chalcopyrite AgGaSe2 (I-42d), +2.25% shear strain between [001] and [110] by r2SCAN50 => theoretical E_g^dir 3.875 eV, median optical excitation energy 8.470 eV [observed: unstrained AgGaSe2 (I-42d): band gap 1.8 eV]
BeAg2GeTe3S (#1) by HSE06 => mean atomic volume 26.2 A^3/atom
Sr5(AsO4)3(O2) (#176) by r²SCAN => volume magnetization μ_0M 0.036 T
SrCu2GeSe4 (#40), lithium replacing strontium by HSE06 => trap level E_t − E_v (−1/0) 0.09 eV, trap depth E_c − E_t (−1/0) 1.61 eV